Calculations on Tb3Au3Ga8 (Immm) with DFT-r2SCAN yield a nearest neighbours (Ga–Ga) of 2.47 Å, a nearest neighbours (Au–Ga) of 2.58 Å and a nearest neighbours (Tb–Ga) of 3.08 Å.
Calculations on Sr3CaCu2 (C2/m) with DFT-r2SCAN yield a nearest neighbours (Cu–Cu) of 2.44 Å, a nearest neighbours (Ca–Cu) of 3.04 Å and a nearest neighbours (Sr–Cu) of 3.09 Å.
Calculations on C21H15NS2 (P-1) with r²SCAN+rVV10 yield a nearest neighbours (C–H) of 1.08 Å, a nearest neighbours (C–N) of 1.31 Å, a nearest neighbours (C–C) of 1.36 Å and a nearest neighbours (C–S) of 1.73 Å.
With r²SCAN+rVV10, we obtain for C18H16O4S2 (P-1) a nearest neighbours (C–H) of 1.08 Å, a nearest neighbours (C–O) of 1.23 Å, a nearest neighbours (C–C) of 1.37 Å and a nearest neighbours (C–S) of 1.71 Å.
Calculations on InSn (Cmmm) with DFT-r2SCAN yield a nearest neighbours (In–Sn) of 3.17 Å.
With r²SCAN+rVV10, we obtain for CeAg3Cl7 (Cm) a nearest neighbours (Ag–Cl) of 2.59 Å and a nearest neighbours (Ce–Cl) of 2.66 Å.
With DFT-r2SCAN, we obtain for SrYGa3O7 (Cmm2) a nearest neighbours (Ga–O) of 1.79 Å, a nearest neighbours (Y–O) of 2.28 Å and a nearest neighbours (Sr–O) of 2.53 Å.
Calculations on Te (C2/m) with r²SCAN+rVV10 yield a nearest neighbours (Te–Te) of 3.04 Å.
Calculations on V6FeCo (P4/mmm) with DFT-r2SCAN yield a nearest neighbours (V–Co) of 2.53 Å, a nearest neighbours (V–Fe) of 2.53 Å and a nearest neighbours (V–V) of 2.53 Å.
With DFT-r2SCAN, we obtain for HfCr2Al4 (I4/mmm) a nearest neighbours (Cr–Cr) of 2.54 Å, a nearest neighbours (Al–Al) of 2.57 Å and a nearest neighbours (Hf–Al) of 2.83 Å.
With DFT-r2SCAN, we obtain for La2AgIn3 (P3m1) a nearest neighbours (Ag–In) of 2.88 Å, a nearest neighbours (In–In) of 2.96 Å, a nearest neighbours (La–Ag) of 3.25 Å and a nearest neighbours (La–In) of 3.30 Å.
With DFT-r2SCAN, we obtain for TlHF2 (I4/mcm) a nearest neighbours (H–F) of 1.14 Å and a nearest neighbours (Tl–F) of 2.89 Å.
With DFT-r2SCAN, we obtain for Ca3Rh2As3 (Cmcm) a nearest neighbours (Rh–As) of 2.45 Å and a nearest neighbours (Ca–As) of 3.00 Å.
With DFT-r2SCAN, we obtain for Na2CuZnF6 (P2_1/c) a nearest neighbours (Cu–F) of 1.91 Å, a nearest neighbours (Zn–F) of 1.93 Å and a nearest neighbours (Na–F) of 2.27 Å.
Calculations on YSc5N6 (C2/m) with DFT-r2SCAN yield a nearest neighbours (Sc–N) of 2.21 Å and a nearest neighbours (Y–N) of 2.35 Å.
With DFT-r2SCAN, we obtain for Nb6VPd (I4/mmm) a nearest neighbours (Nb–Nb) of 2.78 Å, a nearest neighbours (Nb–Pd) of 2.81 Å and a nearest neighbours (Nb–V) of 2.81 Å.
Calculations on Mg2Ag7Zn2 (Imm2) with DFT-r2SCAN yield a nearest neighbours (Ag–Zn) of 2.58 Å and a nearest neighbours (Mg–Ag) of 2.77 Å.
With DFT-r2SCAN, we obtain for CaFe2O4-type SrY2O4 a nearest neighbours (Y–O) of 2.21 Å and a nearest neighbours (Sr–O) of 2.61 Å.
With r²SCAN+rVV10, we obtain for C13H6HgN4OS2 (C2/c) a nearest neighbours (C–H) of 1.08 Å, a nearest neighbours (C–N) of 1.17 Å, a nearest neighbours (C–O) of 1.21 Å, a nearest neighbours (C–C) of 1.38 Å, a nearest neighbours (C–S) of 1.66 Å and a nearest neighbours (Hg–S) of 2.45 Å.
With r²SCAN+U, we obtain for Mn3OF5 (P1) a nearest neighbours (Mn–O) of 1.82 Å and a nearest neighbours (Mn–F) of 1.97 Å.
Calculations on Rh7Ir5 (Cmmm) with DFT-r2SCAN yield a nearest neighbours (Rh–Rh) of 2.68 Å, a nearest neighbours (Ir–Ir) of 2.69 Å and a nearest neighbours (Rh–Ir) of 2.69 Å.
Calculations on Pr4Y11S22 (C2/m) with DFT-r2SCAN yield a nearest neighbours (Y–S) of 2.66 Å and a nearest neighbours (Pr–S) of 2.92 Å.
With r²SCAN+rVV10, we obtain for C15H17NO3 (P21) a nearest neighbours (C–H) of 1.08 Å, a nearest neighbours (C–O) of 1.21 Å, a nearest neighbours (C–C) of 1.39 Å and a nearest neighbours (C–N) of 1.39 Å.
Calculations on SrMgBi2 (I4/mmm) with r²SCAN+rVV10 yield a nearest neighbours (Mg–Bi) of 2.96 Å, a nearest neighbours (Bi–Bi) of 3.25 Å and a nearest neighbours (Sr–Bi) of 3.51 Å.
Calculations on Sr2CaPt2 (P4/mbm) with DFT-r2SCAN yield a nearest neighbours (Pt–Pt) of 2.80 Å, a nearest neighbours (Ca–Pt) of 3.10 Å and a nearest neighbours (Sr–Pt) of 3.20 Å.
Calculations on C16H18Cu3N2O18P4 (P-1) with r²SCAN+rVV10 yield a nearest neighbours (Cu–O) of 1.91 Å.
Calculations on RbNa2Pa2O7 (I4/mmm) with DFT-r2SCAN yield a nearest neighbours (Pa–O) of 2.03 Å, a nearest neighbours (Na–O) of 2.31 Å and a nearest neighbours (Rb–O) of 3.09 Å.
With DFT-r2SCAN, we obtain for NiPt3 (Pnma) a nearest neighbours (Ni–Pt) of 2.62 Å and a nearest neighbours (Pt–Pt) of 2.70 Å.
Calculations on BaLaNiNbO6 (P1) with r²SCAN+U yield a nearest neighbours (Nb–O) of 1.97 Å, a nearest neighbours (Ni–O) of 2.08 Å, a nearest neighbours (La–O) of 2.45 Å and a nearest neighbours (Ba–O) of 2.63 Å.
With DFT-r2SCAN, we obtain for In3SeS3 (I-43m) a nearest neighbours (In–S) of 2.68 Å and a nearest neighbours (In–Se) of 2.68 Å.
With r²SCAN+rVV10, we obtain for SrYb2SbBr3 (P4/mmm) a nearest neighbours (Sr–Br) of 3.04 Å, a nearest neighbours (Yb–Br) of 3.04 Å and a nearest neighbours (Yb–Sb) of 3.04 Å.
Calculations on ScNiPtAl (F-43m) with DFT-r2SCAN yield a nearest neighbours (Ni–Al) of 2.68 Å, a nearest neighbours (Sc–Ni) of 2.68 Å and a nearest neighbours (Sc–Pt) of 2.68 Å.